When Na2BaP2 [I4/mmm] is calculated with SCAN+rVV10, the mean electron effective mass is 0.44 electron masses.
When Ba₅O₄ [I4/m] is calculated with r²SCAN+rVV10, the unscreened plasma energy of free electrons is 2.93 eV, the least unscreened plasma energy over polarisations is 2.15 eV, the lowest plasmon is 2.14 eV, the width of clear window above plasmon is 2.05 eV, the sunlight absorbed by an opaque piece is 69 % and the daylight through a 10 nm film is 90 %.
We ran r2SCAN on the (101) surface of SrNiSi3 [I4mm] (ending in half a plane of Sr over Si and Ni and, on the other side, ending in half a plane of Sr over Si and Si) and found that its mean surface energy is 1.08 J/m² and its mean tensile surface stress averaged over directions is 1.8 N/m.
We ran r²SCAN+rVV10 on Si₂N₂O(110) covered by Cr(110) (remark: this method failed a lab check: work of separation) and found that its work of separation is 2.49 J/m².
We ran r2SCAN on the B_{Si}-N_{O} complex in zircon-type HfSiO₄ and found that its binding energy (positive if they attract) (B_Si(-1) + N_O(+4) → B_Si–N_O(+3)) is 4.60 eV, its binding energy (positive if they attract) (B_Si(-1) + N_O(0) → B_Si–N_O(-1)) is 0.33 eV and its binding energy (positive if they attract) (B_Si(-1) + N_O(-1) → B_Si–N_O(-2)) is -0.57 eV.
When Re₃B [Cmcm] is calculated with optB88-vdW (remark: from a calculation that gave no moduli), the elastic constant C11 is 574 GPa, the elastic constant C12 is 260 GPa, the elastic constant C13 is 259 GPa, the elastic constant C33 is 526 GPa, the elastic constant C44 is -64.0 GPa and the elastic constant C66 is 223 GPa.
When Vac_{Se}⁰ (site 2 of 8) in NbWMo₂Se₈ [Cm] (24-atom cell) is calculated with r²SCAN+rVV10 (remark: doubtful: the cells may differ in a second way, such as a distortion that only some of them made, so their differences needn't come from the stated change), the density of states within about 0.4 eV of the Fermi level is 0.322 states/eV per atom.
We ran r²SCAN+rVV10 on SiSe2 [I-42d] and found that its mean phonon frequency (Si) is 364 cm-1 and its mean phonon frequency (Se) is 146 cm-1.